DFT results

When Mo2Co in Fm-3m is calculated with SevenNet-l3i5 (machine-learned potential) (remark: not the ground state), the unit cell volume (Z = 4) is 189.8 Å³. When CeIr2B2C in I4/mmm is calculated with r2SCAN, the unit cell volume is 152.5 Å³, the number of formula units Z is 2 and the volume per atom is 12.71 Å³. We ran r²SCAN+rVV10 on cryolite-type Na3AlH6 and found that its unit cell volume (Z = 2) is 220.8 Å³. We ran r2SCAN on Y2Fe3Ir2B4 in Fmmm and found that its unit cell volume is 573.8 Å³ and its number of formula units Z is 4. We ran PBE on CaCo5 in P6/mmm and found that its unit cell volume is 83.88 Å³, its number of atoms in the cell is 6 and its volume per atom is 13.98 Å³. When GaAl2P3 in Imm2 is calculated with PBE+D3, the unit cell volume is 248.5 Å³ and the number of formula units Z is 2. We ran PBEsol on Zr6MnAu in Cmmm and found that its unit cell volume (Z = 2) is 315.6 Å³. We ran HSE06 on InSnGaTe3 in Fmm2 and found that its unit cell volume is 701.7 Å³, its number of atoms in the cell is 24 and its volume per atom is 29.24 Å³. When MoO2Br2 in Cc is calculated with LDA, the unit cell volume is 421.5 Å³, the number of atoms in the cell is 20 and the volume per atom is 21.08 Å³. We ran PBEsol on MgLa4Ag2Cu in C2/m and found that its unit cell volume is 419.8 Å³ and its number of formula units Z is 2. We ran PBEsol on CsInBr2 in C2/c and found that its unit cell volume is 649.9 Å³, its number of atoms in the cell is 16 and its volume per atom is 40.62 Å³. When alpha-LiUO2(AsO4) is calculated with r²SCAN+rVV10, the unit cell volume is 489.2 Å³, the number of atoms in the cell is 36 and the volume per atom is 13.59 Å³. We ran PBE on In2AlAsSb2 in Imm2 and found that its unit cell volume (Z = 2) is 380.8 Å³. We ran PET-MAD-S 1.6 (machine-learned potential) on LiHg2AlSe4 in I-4 and found that its unit cell volume is 417.6 Å³ and its number of atoms in the cell is 16. We ran EAM (force field) on AgCo2Ni in I4/mmm and found that its unit cell volume is 103.0 Å³, its number of atoms in the cell is 8 and its volume per atom is 12.87 Å³. We ran PET-MAD-S 1.6 (machine-learned potential) on Y4Zr4PbSb3 in I4mm and found that its unit cell volume (Z = 2) is 623.5 Å³. When AuAgIn6 in R-3m is calculated with PBE, the unit cell volume (hexagonal axes, Z = 3) is 627.0 Å³ and the volume per atom is 26.12 Å³. When FePtNi4 in P2/m is calculated with r²SCAN+rVV10, the unit cell volume (Z = 1) is 69.36 Å³. When RhCu3 in Pmmm is calculated with PET-OMat-S (machine-learned potential), the unit cell volume is 50.00 Å³, the number of formula units Z is 1 and the volume per atom is 12.50 Å³. When Tb3Te4Br in Pnma is calculated with r2SCAN, the unit cell volume is 1020 Å³ and the number of formula units Z is 4. When LiTl2AgTe2 in Ibam is calculated with r²SCAN+rVV10, the unit cell volume (24 atoms) is 683.3 Å³. We ran r2SCAN on Ba4Ta2O9 in P-3c1 and found that its unit cell volume (Z = 2) is 519.0 Å³. We ran PET-MAD-S 1.6 (machine-learned potential) on Ag2SeBr6 in Fm-3m and found that its unit cell volume (Z = 4) is 1028 Å³. We ran MACE-MPA-0 (machine-learned potential) on FeNi in Pm-3m and found that its unit cell volume (2 atoms) is 23.49 Å³. When Sr2HfZrO6 in P21/c is calculated with PBE, the unit cell volume is 280.9 Å³, the number of formula units Z is 2 and the volume per atom is 14.05 Å³. When Ca3Zn2Ga in C2/c is calculated with r2SCAN, the unit cell volume is 623.3 Å³ and the number of atoms in the cell is 24. When Ga5Al in I4/mcm is calculated with r2SCAN, the unit cell volume is 439.7 Å³ and the number of formula units Z is 4. When MnCu5Au6 in P2/m is calculated with r2SCAN, the unit cell volume is 178.2 Å³ and the number of formula units Z is 1. When Pt6SiSb in P4/mmm is calculated with r2SCAN, the unit cell volume (8 atoms) is 125.6 Å³ and the volume per atom is 15.70 Å³. When Sr2CoAl in R3m is calculated with N12, the unit cell volume (hexagonal axes) is 363.0 Å³, the number of formula units Z is 3 and the volume per atom is 30.25 Å³. We ran r²SCAN+rVV10 on VF5 in P1 and found that its unit cell volume (48 atoms) is 884.2 Å³. We ran r2SCAN on CaZrPbO5 in P-1 and found that its unit cell volume (16 atoms) is 226.6 Å³ and its volume per atom is 14.16 Å³.